DFT results

Compound; Symmetry; Method; Energy above hull [meV/atom]; Cohesive energy [eV/atom]; States at Fermi level [per eV per atom]; Unenhanced Sommerfeld coefficient [mJ/(mol K²)]; Density [g/cm³]
TiSc₅; Cmmm, no. 65; r2SCAN; 108; 4.03; 0.89; 12.60; 3.16